Simulation summary

formula  theory  remark  result
2L-HfNBr  r2SCAN+rVV10  this method failed a lab check: normal stiffness  k<sub>n</sub> 52.1 GPa/nm
bilayer YTe2Se  r2SCAN+rVV10  -  k<sub>n</sub> 58.8 GPa/nm; tangential interface stiffness (K<sub>t</sub>) 15.4 GPa/nm; gap between the layers' outermost nuclei 3.727 Å
2L-Ta<sub>2</sub>Se  r2SCAN+rVV10  -  k<sub>n</sub> 72.3 GPa/nm; tangential interface stiffness (K<sub>t</sub>) 32.9 GPa/nm; gap between the layers' outermost nuclei 2.78 Å